Computed values

compound & space group & system & theory & result \\
\hline
Ca2InOsO6 & No. 14 & 189Os Mössbauer spectroscopy & r2SCAN meta-GGA & δ(Os) relative to the ¹⁸⁹Ir source -0.03 mm/s \\
Ti5Os2 & No. 166 & 189Os Mössbauer spectroscopy & r2SCAN meta-GGA & δ(Os) relative to the ¹⁸⁹Ir source -1.41 mm/s \\
LiOsO3 & No. 167 & 189Os Mössbauer spectroscopy & r2SCAN meta-GGA & δ(Os) relative to the ¹⁸⁹Ir source 0.03 mm/s \\
PrOs4Sb12 & No. 204 & 189Os Mössbauer spectroscopy & r2SCAN meta-GGA & δ(Os) relative to the ¹⁸⁹Ir source 0.76 mm/s \\
skutterudite ThOs4As12 & - & 189Os Mössbauer spectroscopy & r2SCAN meta-GGA & δ(Os) relative to the ¹⁸⁹Ir source 0.48 mm/s \\
MgNbOsAl & No. 216 & 189Os Mössbauer spectroscopy & r2SCAN meta-GGA & δ(Os) relative to the ¹⁸⁹Ir source -0.63 mm/s; nuclear quadrupole coupling constant of osmium 0.00 mm/s \\
RuOsSb4 & No. 10 & 189Os Mössbauer spectroscopy & r2SCAN meta-GGA & δ(Os) relative to the ¹⁸⁹Ir source 0.98 mm/s \\
Ho2OsB6 & No. 55 & 189Os Mössbauer spectroscopy & r2SCAN meta-GGA & δ(Os) relative to the ¹⁸⁹Ir source 0.05 mm/s \\